Calculated properties

PbCaTe2 [P4/mmm] by vdW-DF-cx => computed minimum direct band gap 1.073 eV
Sr3P6O6N8 [P-3] by r²SCAN => r2SCAN band gap before spin-orbit correction 5.13 eV
Ag2NiScF7 [Imm2] by HSE => computed Eg^dir 4.07 eV
Ra5HO4 [C2/m] by r²SCAN => real part of the dielectric function at 633 nm 1.8, imaginary part of the dielectric constant at a wavelength of 633 nm 0.26
Sc2Ni3CuSi4 [P-4m2] by r²SCAN => volume 13.8 Å³/atom
HfAgCsS3 [P21/m] by r2SCAN+rVV10 => EFG Vzz (Cs) -7.88 ×10²¹ V/m², asymmetry parameter η of the Cs EFG tensor 0.98, unsigned quadrupole coupling constant (QCC) of Cs 0.654 MHz, highest nuclear quadrupole resonance frequency of cesium 0.126 MHz, EFG Vzz (Ag) -1.11 ×10²¹ V/m², asymmetry parameter η of the Ag EFG tensor 0.07
Ga4MgO7 [C2/c], O-site N (N_O), Wyckoff position 8f (0.2, 0.44, 0.06), at the chemical potential limit most favorable to the defect by r2SCAN with HSE06 band edges (remark: further charges may be stable) => formation energy in the 0 charge state with the Fermi level at the valence band maximum 2.32 eV, formation energy in the -1 charge state with the Fermi level at the valence band maximum 4.55 eV
TaThN3 [Pnma], neutral N-site vacancy (V_N) by r²SCAN => ΔM_tot per vacancy 0.00 Bohr magnetons
TiO [P-62m], biaxial ε∥ = +1.5%, (0001) plane by WC => density of electronic states g(E) within roughly 0.2 eV on either side of the Fermi level 0.159 states/eV per atom
In3Pt2Sr2 [C2/m] by r²SCAN => ħω_p 3.95 eV, rms band velocity at the Fermi level 6.12 ×10⁵ m/s, product of resistivity and mean free path 21.1 ×10⁻¹⁶ Ω m², lowest Drude plasma frequency 2.98 eV, largest principal value of ωp 4.75 eV, resistivity scaling figure of merit ρλ for the best axis 16.2 ×10⁻¹⁶ Ω m²
AlYSi [P-6m2] by GGA-PBEsol => computed energy gap 0.00 eV
film of SrSn2As2(0001) on Ru7B3(0001) by r2SCAN+rVV10 => ideal work of separation 3.01 J/m^2, shortest interatomic distance across the interface 2.52 Å, interfacial contact potential -0.857 eV
CuBaO2 [Cmcm] by r2SCAN+U with independent particles and r2SCAN+U's gap => electronic contribution to the relative permittivity at the independent-particle level 5.57, α(589 nm) 37.34 per μm
Mg2SbI [I-42d] by HSE => computed energy gap 2.29 eV
WMo2Te2Se4 [P3m1] by r2SCAN with spin–orbit coupling => spin splitting ΔEVB 210 meV, spin splitting ΔCB 19 meV
Na3FeB4O9 [P21/m] by r2SCAN+U => n-type DOS effective mass 28 mₑ, effective density of states in the conduction band at 300 K 3.7e+21 per cm³, energy offset of the next same-spin conduction band 0.00 eV, valence-band hole effective mass 9.4 mₑ, m*_DOS,h 11 mₑ, effective valence band density of states (300 K) 8.7e+20 per cm³
film of MgTe(11-20) on ZnSb(100) by r2SCAN+rVV10 => ideal work of separation 0.53 J/m^2, shortest interatomic distance across the interface 2.77 Å, interface dipole (ID) -0.11 eV
Ga4Pt3PdSr2 [P-4m2] by r²SCAN => average Bader volume of Sr 17.9 Å^3, average Bader volume of Pd 21.1 Å^3, average Bader volume of Pt 26.7 Å^3, average Bader volume of Ga 15.2 Å^3
Y6Ge3S14 [P3], holes by HSE06 with spin–orbit coupling (remark: The holes are so heavy that they may hop rather than move in bands, which the calculation assumes) => thermopower S with 1e+18 carriers/cm³ at 600 K 746 μV/K, thermopower S with 1e+19 carriers/cm³ at 600 K 548 μV/K, thermopower S with 1e+20 carriers/cm³ at 600 K 348 μV/K, thermopower S with 1e+21 carriers/cm³ at 600 K 133 μV/K
RhLa3Se2 [Immm], spin-orbit: if heavy by linear response in r2SCAN => electron-phonon coupling constant λ 0.52
PrFe(CN)6·4H2O [Cmcm] by r2SCAN+rVV10 => total magnetic moment μ_tot excluding 4f electrons 0.00 μB per formula unit
Al4Sc2Sr6O15 [C2], Sr-site vacancy (V_Sr), 4c lattice site at (0.16, 0.55, 0.97) in reduced coordinates by HSE => (2+/0) CTL above the VBM 0.63 eV, (2+/0) CTL below the CBM 5.15 eV, (0/2-) CTL above the VBM 1.20 eV, (0/2-) CTL below the CBM 4.57 eV
BeK4P2 [R-3m], Be-site Ni (Ni_Be) by r2SCAN+rVV10 with HSE06 band edges (remark: further charges may be stable) => unpaired-spin count for q = 0 2, unpaired-spin count for q = -1 1
U2FeS5 [C2/c] by r²SCAN => elastic modulus c44 46.6 GPa, elastic modulus c55 53.8 GPa, elastic modulus c66 39.3 GPa, elastic modulus c15 2.6 GPa, elastic modulus c25 -2.0 GPa, elastic modulus c35 3.0 GPa
CuInSe2(103) deposited on AgGaSe2(103), lattice match 2 by r2SCAN+rVV10 (remark: not checked against measurements) => valence band offset of the film with respect to the substrate 0.49 eV, conduction band offset of the film with respect to the substrate -0.32 eV
Y10CP [R-3m], 1 + 1 superlattice by SevenNet-0 (machine-learned potential) => bulk modulus K 49 GPa
orthorhombic Mo2C, partner: MgO(001) by r²SCAN => r2SCAN-calculated adhesion work W_adh at the interface with MgO(001) 1.00 J/m^2, Wad/W_coh on MgO(001) (r2SCAN) 0.17, MgO(001) interface energy σ_int from r2SCAN DFT 3.09 J/m^2
Ir2MgSi2 [I4/mmm] by r²SCAN => Im ε_inter at ħω = 3 eV 10, Im ε_inter at ħω = 5 eV 9.5
Pb2SnSSe2 [P-3m1] by vdW-DF2 => enthalpy of formation -0.74 eV atom⁻¹
GaIn2Ba5 [Pbam] by r²SCAN => average Bader volume of Ba 34.9 Å^3, average Bader volume of In 55.5 Å^3, average Bader volume of Ga 49.0 Å^3
La3Te2S [P-3m1] by GGA-PBEsol => density of electronic states g(E) within roughly 0.2 eV on either side of the Fermi level 0.658 states/eV per atom, VRH shear modulus G 29.98 GPa, E_Hill 78.52 GPa, single-crystal elastic constant C11 107.0 GPa, single-crystal elastic constant C12 36.53 GPa, single-crystal elastic constant C13 61.15 GPa
film of LaInO3(100) on GdScO3(001) by r2SCAN+rVV10 => ideal work of separation 2.73 J/m^2, shortest interatomic distance across the interface 2.10 Å